We ran r²SCAN on AlSbO4 (space group I41md) (at 600 K) and found that its κL is 12 W/m·K, its isotopically pure lattice thermal conductivity is 12 W/m·K, its κL at 100 nm grain size is 8.1 W/m·K, its lattice contribution to the thermal diffusivity is 3.4 mm²/s, its ρc_v is 3.63 MJ/(m³ K) and its heat-capacity-weighted anharmonic phonon linewidth as a percentage of frequency is 1.8. We ran r²SCAN on Mn3GaVSe8 (space group R3m) (at 300 K) (remark: metallic, and in good metals electrons carry most of the heat; the lattice part leaves out scattering by electrons, so may be too high) and found that its κL along a is 1.9 W/m·K, its lattice thermal conductivity κl in the b direction is 1.9 W/m·K and its lattice thermal conductivity κl in the c direction is 1.8 W/m·K. When CaLiN (space group Pnma) (temperature: 600 K) is calculated with r²SCAN, the κL is 4.4 W/m·K, the isotopically pure lattice thermal conductivity is 4.4 W/m·K, the κL at 100 nm grain size is 3.7 W/m·K, the lattice contribution to the thermal diffusivity is 1.6 mm²/s, the ρc_v is 2.75 MJ/(m³ K) and the heat-capacity-weighted anharmonic phonon linewidth as a percentage of frequency is 4.7. We ran r²SCAN on CaCuF4 (space group I4/mcm) (at 600 K) and found that its κL is 2.6 W/m·K, its isotopically pure lattice thermal conductivity is 2.6 W/m·K, its κL at 100 nm grain size is 2.2 W/m·K, its lattice contribution to the thermal diffusivity is 0.82 mm²/s, its ρc_v is 3.19 MJ/(m³ K) and its heat-capacity-weighted anharmonic phonon linewidth as a percentage of frequency is 6.6. We ran r2SCAN+rVV10 on Bi3SbTe6 (space group R-3m) (temperature: 300 K) and found that its κL along a is 1.6 W/m·K, its lattice thermal conductivity κl in the b direction is 1.6 W/m·K and its lattice thermal conductivity κl in the c direction is 0.59 W/m·K. When Bi1.5Sb0.5Te3 (alloy, R-3m) is measured, the thermal conductivity is 0.79 W/(m K) (single crystal, in the basal plane, 298 K, lattice part, p-type). When PdMgSr3O6 (space group R-3c) (temperature: 600 K) is calculated with r²SCAN, the κL is 2.8 W/m·K, the isotopically pure lattice thermal conductivity is 2.8 W/m·K, the κL at 100 nm grain size is 2.4 W/m·K, the lattice contribution to the thermal diffusivity is 0.95 mm²/s, the ρc_v is 2.92 MJ/(m³ K) and the heat-capacity-weighted anharmonic phonon linewidth as a percentage of frequency is 4.3. We ran r2SCAN+rVV10 on LiBaSb (space group P63/mmc) (at 600 K) and found that its κL is 1.6 W/m·K, its isotopically pure lattice thermal conductivity is 1.6 W/m·K, its κL at 100 nm grain size is 1.3 W/m·K, its lattice contribution to the thermal diffusivity is 1.2 mm²/s, its ρc_v is 1.29 MJ/(m³ K) and its heat-capacity-weighted anharmonic phonon linewidth as a percentage of frequency is 2.5. We ran r2SCAN+rVV10 on TaBa3As3O (space group Pnma) (temperature: 300 K) and found that its κL is 2.0 W/m·K, its isotopically pure lattice thermal conductivity is 2.0 W/m·K, its κL at 100 nm grain size is 1.4 W/m·K, its lattice contribution to the thermal diffusivity is 1.6 mm²/s, its ρc_v is 1.22 MJ/(m³ K) and its heat-capacity-weighted anharmonic phonon linewidth as a percentage of frequency is 1.3.